Computed values

DFT (r2SCAN) gives NaAgS2O3·H2O in Pc, #7 a distance to the next valence band of 0.45 eV.

DFT (r2SCAN) predicts that Li4CdO3 in R-3m has a distance to the next valence band of 0.00 eV.

DFT (r2SCAN) predicts that Lu2Ta2O7Cl2 in C2/m, #12 has a distance to the next valence band of 0.13 eV.

r2SCAN+rVV10 predicts that InAlP2Se8 in P222, #16 has a distance to the next valence band of 0.23 eV.

r2SCAN+rVV10 gives RbBiBr4 in C2/c a distance to the next valence band of 0.16 eV.

r2SCAN+rVV10 predicts that C10H16N2O4 in P21 has a distance to the next valence band of 0.04 eV.

DFT (r2SCAN) gives FrK4F5 in C2/m, #12 a distance to the next valence band of 0.01 eV.

r2SCAN+rVV10 predicts that Cs2LaYSe4 in P-3m1 has a distance to the next valence band of 0.00 eV.

DFT (r2SCAN) predicts that Ag2GeS3 in Cc, #9 has a distance to the next valence band of 0.12 eV.

r2SCAN+rVV10 predicts that Rb2MgThSe4 in P2/m, #10 has a distance to the next valence band of 0.12 eV.

r2SCAN+rVV10 predicts that C9H14N4O3 in Pc, #7 has a distance to the next valence band of 0.00 eV.

DFT (r2SCAN) gives NaSc2F7 in Cmmm, #65 a distance to the next valence band of 0.02 eV.